formula & symmetry & system & method & remark & result \\
\hline
BaIn2O4 & #11 & H interstitial & DD-RSH-CAM & - & (1+/1-) level relative to the valence band maximum 4.59 eV; (1+/1-) level's depth below the conduction band minimum 0.44 eV \\
YbCo3 & #166 & - & DFT (PBEsol) & - & DOS spin polarization near EF -60.85 %; maximum local spin moment 1.559 Bohr magnetons \\
Sr3Ge2O7 & #139 & temperature: 600 & Boltzmann equation in PET-MAD, on a structure that the potential relaxed and DFT didn't & - & Tr(κL)/3 at 600 K (BTE, ML interatomic potential) 3.97 W m-1 K-1; κph at 600 K along the most thermally conductive direction, from the BTE using a machine learning potential (MLP) 4.56 W m-1 K-1; lattice thermal conductivity along the least conductive direction at 600 K (BTE, machine-learned potential) 2.79 W m-1 K-1; ratio of largest to smallest principal lattice thermal conductivity at 600 K from the phonon Boltzmann equation with a machine-learnt potential 1.64; directionally averaged lattice thermal conductivity κL of the isotopically pure crystal at 600 K from the phonon BTE with an ML potential 3.98 W m-1 K-1; average phonon linewidth-to-frequency ratio at 600 K from the Boltzmann transport equation with a machine-learned interatomic potential 5.64 % \\
YGe2Si6O(0001) slab & #166 & - & r2SCAN meta-GGA & - & valence band maximum below the vacuum level 2.98 eV \\
TiTaMnNi & #216 & ε_biax = -1% in the (001) plane & PET-MAD-S 1.6 (machine-learned potential) & - & lowest zone-centre optic mode frequency (negative when imaginary) 35.64 cm-1 \\
LiTaW3Te2S6 & #194 & face: (0 0 1) & r2SCAN meta-GGA & - & average surface energy of the equilibrium crystal shape 0.38 J m-2; equilibrium crystal shape (ECS) flatness 5.79; elongation of the equilibrium morphology 1; formation energy of a 5 nm nanoparticle -0.779 eV/atom \\
TiMo2SiC4(11-20) slab & #156 & 6.6 Å thick layer & r2SCAN meta-GGA & - & surface electron affinity 4.18 eV \\
Sr2Pt4ZnSi3 & #115 & - & r2SCAN meta-GGA & - & shear modulus 31.5 GPa; modulus of elasticity in tension 87.1 GPa; Poisson's ratio (μ) 0.38; volumetric mass density 9.88 g/cm³; bulk modulus 124 GPa; Ranganathan–Ostoja-Starzewski anisotropy index 2.3 \\
TaN (tantalum nitride) & #109 & 600 K & r2SCAN meta-GGA & - & phonon thermal conductivity in the a direction inside one 100 nm grain 68 W m-1 K-1; b-axis lattice thermal conductivity of a single 100 nm grain 68 W m-1 K-1; c-axis κph within one 100 nm crystallite 36 W m-1 K-1 \\
Mn3GeN & #140 & - & r2SCAN meta-GGA & - & absorption cross section per particle volume (C_abs/V) for a small sphere immersed in water, 400 to 700 nm 16 μm²/μm³; absorption cross section per particle volume (C_abs/V) for a small sphere immersed in water, 700 to 1350 nm 5.6 μm²/μm³ \\
Mg3Pd2In2 & #166 & - & r2SCAN meta-GGA & - & mean atoms-in-molecules (AIM) charge on Mg 1.53 e; mean atoms-in-molecules (AIM) charge on Pd -1.97 e; mean atoms-in-molecules (AIM) charge on In -0.32 e \\
a-Si20.3Li9.3Al6.1Sr4.9O59.3 & - & - & r2SCAN+rVV10 & a learned potential made the glass & ion-clamped dielectric constant 2.46; static dielectric constant 6.86 \\
SrAgP & P-6m2 & - & r2SCAN meta-GGA & - & interband ε2 at 0.5 eV 0.02; interband ε2 at 0.75 eV 0.08; interband ε2 at 1 eV 1.9; interband ε2 at 1.25 eV 2.8; interband ε2 at 1.5 eV 2.9; interband ε2 at 2 eV 4.0 \\
Rb2CuTaSe4 & #70 & Rb-site vacancy & r2SCAN+rVV10 with HSE06 band edges & further charges may be stable & N_unpaired (q = 0) 1; N_unpaired (q = -1) 0.00 \\
La5Rh3 & #82 & - & r2SCAN meta-GGA & - & enthalpy of formation -0.68 eV/atom \\
HfZrTi2Ir2 & Imm2 & 1 + 1 superlattice & GAM & - & mean atomic volume 17.5 Å³ per atom \\